DFT results

DFT (PBEsol) predicts that AgCl (P63mc) has a cell volume of 101.7 Å³ and a number of formula units Z of 2.